First-principles data

HSE12s gives Sc2Se3 (space group Fddd) (+3% uniaxial strain along [001], other dimensions held) a calculated direct band gap of 1.600 eV. Experimentally, unstrained Sc2Se3 (Fddd) has a band gap of 2.13 eV.

HSE06 gives Mg₂AuGaSe₄ (space group I4̄2m) a calculated direct band gap of 1.881 eV.

HSE06 predicts that MgCdZnSe₃ (space group R3m) (constrained to the MgCdZnS₃ lattice) has a calculated direct band gap of 2.542 eV.

HLE17 gives SiC (space group Imm2) ((010)-plane biaxial strain: +2.25%, cell clamped out of plane) a calculated direct band gap of 2.618 eV. Experiment gives unstrained SiC (cubic, F-43m) a smallest direct gap of 6.0 eV (300 K).